Calculated properties

PBEsol predicts that LiMgHfPd (P4/nmm) has a unit-cell volume of 148.1 Å³ and a number of atoms in the cell of 8. r2SCAN+rVV10 predicts that BiAuSe₂ (#164) has a unit cell volume (Z = 1) of 97.96 Å³. r2SCAN+SOC gives LaRhSiN (#129) a cell volume V of 131.5 Å³ and a number of atoms in the cell of 8. r2SCAN gives Mn₅Rh₆Al (#71) a conventional cell volume of 332.6 Å³, a number of atoms in the cell of 24 and a volume per atom of 13.86 Å³. PBE predicts that Sn₂CuAu (#164) has a cell volume (4 atoms) of 85.97 Å³. PBE gives Mn3Al4Si2 (C2) a cell volume V of 454.3 Å³ and a number of atoms in the cell of 36. r2SCAN+U predicts that La5Mo4O16 (P1) has a cell volume of 333.8 Å³ and a number of formula units Z of 1. r2SCAN gives PrHI₂ (#160) a conventional cell volume (hexagonal axes) of 366.7 Å³ and a number of atoms in the cell of 12. r2SCAN+rVV10 predicts that MoAs (#187) has a volume of the unit cell (2 atoms) of 32.02 Å³ and a volume per atom of 16.01 Å³. r2SCAN gives Os₃RhSi₄ (#229) a volume of the unit cell (Z = 2) of 203.7 Å³ and a volume per atom of 12.73 Å³. r2SCAN gives LiCu₂Ga (#225) a unit cell volume (16 atoms) of 197.1 Å³. r2SCAN gives Cs₂Sr₂PAs (#99) a volume of the conventional unit cell of 242.5 Å³ and a number of formula units Z of 1. PET-OMAD-S (machine-learned potential) gives Ni₂TlSe₂ (#139) a volume of the conventional unit cell of 190.1 Å³ and a number of atoms in the cell of 10. r2SCAN gives BaSrRu₂O₈ (#148) a unit cell volume (hexagonal axes) of 585.7 Å³, a number of formula units Z of 3 and a volume per atom of 16.27 Å³. r2SCAN+rVV10 gives PAt3O4 (Cccm) a conventional cell volume (32 atoms) of 888.0 Å³. MACE-MPA-0 (machine-learned potential) predicts that V₂WCr₂ (#166) has a unit cell volume (hexagonal axes, Z = 3) of 199.0 Å³. HSE06 gives Rb4HClBr2 (P2/m) a unit-cell volume of 301.9 Å³, a number of formula units Z of 1 and a volume per atom of 37.73 Å³. LDA predicts that ordered PbSe₀.₅Te₀.₅ (#31) has a unit-cell volume of 239.5 Å³ and a number of atoms in the cell of 8. TM predicts that Ti2TaNbGe4As4 (I4mm) has a conventional cell volume of 393.7 Å³ and a number of formula units Z of 2. r2SCAN gives Zr7O2N6 (P63/mmc) a cell volume of 367.2 Å³, a number of atoms in the cell of 30 and a volume per atom of 12.24 Å³. r2SCAN predicts that SrZr₂N₂S₂ (#166) has a volume of the unit cell (hexagonal axes) of 366.4 Å³, a number of atoms in the cell of 21 and a volume per atom of 17.45 Å³. PBEsol predicts that HfZr₃S₈ (#15) has a volume of the conventional unit cell of 965.5 Å³, a number of formula units Z of 4 and a volume per atom of 20.12 Å³. r2SCAN predicts that HgPt4Te3 (P-3m1) has a unit-cell volume (Z = 2) of 368.2 Å³. PBEsol gives LiAlO₂ (#156) a unit-cell volume of 34.82 Å³ and a number of formula units Z of 1.